Simulation summary

| Formula | Symmetry | Theory | Result |
|---|---|---|---|
| BaAm2S4 | Pnma | r2SCAN+rVV10 | conventional cell volume (Z = 4) 735.3 Å³ |
| zinc-blende AlP | F-43m | DFT (PBEsol) | conventional cell volume (Z = 4) 163.8 Å³; volume per atom 20.47 Å³ |
| GeTa4Mo4Se15 | Cm | r2SCAN meta-GGA | conventional cell volume 1085 Å³; number of formula units Z 2 |
| KV2O5 | Pmmn | DFT (PBEsol) | conventional cell volume 227.4 Å³; number of atoms in the cell 16 |
| AgNi2Sn | Fm-3m, cubic | MACE-MPA-0 (machine-learned potential) | conventional cell volume 235.8 Å³; number of atoms in the cell 16 |
| Nb2Ni | I4/mcm, tetragonal | optB88-vdW | conventional cell volume 188.6 Å³; number of formula units Z 4 |
| Br3Cl3Na2Th | P31m, trigonal | r2SCAN+D3(BJ)-ATM | conventional cell volume (Z = 1) 277.9 Å³ |
| molybdenum(III) chloride | R-3c, rhombohedral | HSE06 hybrid DFT | conventional cell volume (hexagonal axes) 549.0 Å³; number of formula units Z 6; volume per atom 22.88 Å³ |
| CoSi2Zr2 | C2/m, monoclinic | PET-OMat-S (machine-learned potential) | conventional cell volume 321.1 Å³; number of atoms in the cell 20 |
| Y2Pt3Si | P21/c | r2SCAN meta-GGA | conventional cell volume (24 atoms) 461.3 Å³ |
| CuO6Ra2W | I4/mmm, tetragonal | r2SCAN meta-GGA | conventional cell volume (20 atoms) 284.2 Å³ |
| Li2Sc2Se3Te | C2, monoclinic | r2SCAN meta-GGA | conventional cell volume (16 atoms) 451.0 Å³ |
| MoPt3 | R-3m, rhombohedral | HISS | conventional cell volume (hexagonal axes, Z = 3) 179.5 Å³ |
| calcium hafnium oxide | R-3, rhombohedral | HSE06 hybrid DFT | conventional cell volume (hexagonal axes) 406.3 Å³; number of formula units Z 6; volume per atom 13.54 Å³ |
| BaSe3 | P-421m | PET-OMat-S (machine-learned potential) | conventional cell volume (Z = 2) 237.9 Å³ |
| Fe2Ni3PdPt2 | C2/m, monoclinic | DFT (PBEsol) | conventional cell volume 201.2 Å³; number of atoms in the cell 16 |